DFT results

formula & method & remark & result \\
\hline
glassy titanium hafnium oxide (Ti$_{0.55}$Hf$_{0.45}$O$_{2}$) & r²SCAN+rVV10 & a learned potential made the glass & mean Born charge of Hf 5.30 e; mean Born charge of O -2.55 e; mean Born charge of Ti 4.99 e \\
amorphous In72Mg28 oxide & r²SCAN+rVV10 & a learned potential made the glass & mean Born charge of In 3.17 e; mean Born charge of Mg 2.05 e; mean Born charge of O -2.10 e \\
amorphous Ta61Bi39 oxide & r²SCAN+rVV10 & a learned potential made the glass & mean Born charge of Bi 4.39 e; mean Born charge of O -2.58 e; mean Born charge of Ta 6.14 e \\
glassy niobium silicon germanium oxide (Si/(Nb+Si+Ge) = 0.37, Ge/(Nb+Si+Ge) = 0.24) & r²SCAN+rVV10 & a learned potential made the glass; the cells have voids & mean Born charge of Ge 3.62 e; mean Born charge of Nb 5.27 e; mean Born charge of O -1.95 e; mean Born charge of Si 3.65 e \\
glassy SiAlZrON (20.7 at.% Si, 8.1 at.% Al, 8.1 at.% Zr, 49.1 at.% O and 13.9 at.% N) & r²SCAN+rVV10 & a learned potential made the glass & mean Born charge of Al 2.83 e; mean Born charge of N -2.33 e; mean Born charge of O -1.96 e; mean Born charge of Si 3.32 e; mean Born charge of Zr 4.51 e \\
glassy Se-Ge-As (23 at.% Ge and 9 at.% As, balance Se) & r²SCAN+rVV10 & a learned potential made the glass & mean Born charge of As 1.70 e; mean Born charge of Ge 2.40 e; mean Born charge of Se -1.03 e \\
amorphous Zn80Si20 oxide & r²SCAN+rVV10 & a learned potential made the glass & mean Born charge of O -1.92 e; mean Born charge of Si 3.17 e; mean Born charge of Zn 2.08 e \\
glassy As-Te-Se (30 at.% Te and 21 at.% Se, balance As) & r²SCAN+rVV10 & a learned potential made the glass & mean Born charge of As 0.90 e; mean Born charge of Se -1.44 e; mean Born charge of Te -0.50 e \\
glassy Te-Ge-Sn-Si (29 at.% Ge, 12 at.% Sn and 9 at.% Si, balance Te) & r²SCAN+rVV10 & a learned potential made the glass & mean Born charge of Ge 1.81 e; mean Born charge of Si 1.39 e; mean Born charge of Sn 3.30 e; mean Born charge of Te -2.15 e \\
glassy Se-Ge (23 at.% Ge, balance Se) & r²SCAN+rVV10 & a learned potential made the glass & mean Born charge of Ge 2.36 e; mean Born charge of Se -0.70 e \\
amorphous Ta71Ti29 oxide & r²SCAN+rVV10 & a learned potential made the glass & mean Born charge of O -2.54 e; mean Born charge of Ta 6.33 e; mean Born charge of Ti 5.16 e \\
glassy aluminum hafnium oxide (Hf/(Al+Hf) = 0.4) & r²SCAN+rVV10 & a learned potential made the glass & mean Born charge of Al 2.91 e; mean Born charge of Hf 4.73 e; mean Born charge of O -2.14 e \\
amorphous Zr53La47 oxide & r²SCAN+rVV10 & a learned potential made the glass & mean Born charge of La 4.20 e; mean Born charge of O -2.61 e; mean Born charge of Zr 4.96 e \\
glassy indium aluminum zinc oxide (Al/(In+Al+Zn) = 0.24, Zn/(In+Al+Zn) = 0.2) & r²SCAN+rVV10 & a learned potential made the glass & mean Born charge of Al 2.82 e; mean Born charge of In 3.22 e; mean Born charge of O -2.07 e; mean Born charge of Zn 2.13 e \\
glassy yttrium zirconium silicon hafnium oxide (Zr/(Y+Zr+Si+Hf) = 0.18, Si/(Y+Zr+Si+Hf) = 0.09, Hf/(Y+Zr+Si+Hf) = 0.07) & r²SCAN+rVV10 & a learned potential made the glass & mean Born charge of Hf 4.69 e; mean Born charge of O -2.38 e; mean Born charge of Si 3.26 e; mean Born charge of Y 3.75 e; mean Born charge of Zr 4.80 e \\
glassy HfSiON (21.4 at.% Hf, 13.1 at.% Si, 58.3 at.% O and 7.2 at.% N) & r²SCAN+rVV10 & a learned potential made the glass & mean Born charge of Hf 4.73 e; mean Born charge of N -2.58 e; mean Born charge of O -2.20 e; mean Born charge of Si 3.48 e \\
amorphous Zn52In29Si19 oxide & r²SCAN+rVV10 & a learned potential made the glass & mean Born charge of In 3.20 e; mean Born charge of O -1.97 e; mean Born charge of Si 3.19 e; mean Born charge of Zn 2.10 e \\
amorphous Si35Ge31Se34 & r²SCAN+rVV10 & a learned potential made the glass & mean Born charge of Ge 0.66 e; mean Born charge of Se -1.67 e; mean Born charge of Si 1.08 e \\
glassy LiTaO (atomic ratio Li:Ta:O = 20:20:60) & r²SCAN+rVV10 & a learned potential made the glass & mean Born charge of Li 1.16 e; mean Born charge of O -2.19 e; mean Born charge of Ta 5.43 e \\
glassy Se-Sb-Sn (33 at.% Sb and 15 at.% Sn, balance Se) & r²SCAN+rVV10 & a learned potential made the glass & mean Born charge of Sb 2.71 e; mean Born charge of Se -2.65 e; mean Born charge of Sn 3.22 e \\
glassy Se-As (11 at.% As, balance Se) & r²SCAN+rVV10 & a learned potential made the glass & mean Born charge of As 1.63 e; mean Born charge of Se -0.19 e \\
glassy Te-Se-As (36 at.% Se and 23 at.% As, balance Te) & r²SCAN+rVV10 & a learned potential made the glass & mean Born charge of As 1.85 e; mean Born charge of Se -1.37 e; mean Born charge of Te 0.15 e \\
glassy S-Ge (36 at.% Ge, balance S) & r²SCAN+rVV10 & a learned potential made the glass & mean Born charge of Ge 2.48 e; mean Born charge of S -1.39 e \\
glassy tantalum titanium silicon oxide (Ta$_{0.78}$Ti$_{0.17}$Si$_{0.05}$O$_{2.39}$) & r²SCAN+rVV10 & a learned potential made the glass & mean Born charge of O -2.49 e; mean Born charge of Si 4.06 e; mean Born charge of Ta 6.25 e; mean Born charge of Ti 5.14 e \\
glassy lanthanum aluminum hafnium oxide (Al/(La+Al+Hf) = 0.39, Hf/(La+Al+Hf) = 0.16) & r²SCAN+rVV10 & a learned potential made the glass & mean Born charge of Al 2.75 e; mean Born charge of Hf 4.57 e; mean Born charge of La 4.04 e; mean Born charge of O -2.29 e \\
glassy aluminum zirconium silicon oxide (Al$_{0.76}$Zr$_{0.18}$Si$_{0.06}$O$_{1.62}$) & r²SCAN+rVV10 & a learned potential made the glass & mean Born charge of Al 2.84 e; mean Born charge of O -1.96 e; mean Born charge of Si 3.37 e; mean Born charge of Zr 4.58 e \\
amorphous In49Ga19Sn18Zn14 oxide & r²SCAN+rVV10 & a learned potential made the glass & mean Born charge of Ga 3.00 e; mean Born charge of In 3.27 e; mean Born charge of O -2.10 e; mean Born charge of Sn 4.01 e; mean Born charge of Zn 2.16 e \\
glassy Si$_{0.595}$N$_{0.405}$:H (16 at.% H, ρ = 2.310 g/cm³) & r²SCAN+rVV10 & a learned potential made the glass & mean Born charge of H -0.37 e; mean Born charge of N -2.74 e; mean Born charge of Si 1.98 e \\
glassy Se-Si-Ge (35 at.% Si and 29 at.% Ge, balance Se) & r²SCAN+rVV10 & a learned potential made the glass & mean Born charge of Ge 0.73 e; mean Born charge of Se -1.64 e; mean Born charge of Si 1.07 e \\
glassy silicon magnesium lanthanum potassium oxide (Mg/(Si+Mg+La+K) = 0.29, La/(Si+Mg+La+K) = 0.11, K/(Si+Mg+La+K) = 0.06) & r²SCAN+rVV10 & a learned potential made the glass & mean Born charge of K 1.20 e; mean Born charge of La 3.86 e; mean Born charge of Mg 2.02 e; mean Born charge of O -1.75 e; mean Born charge of Si 3.08 e \\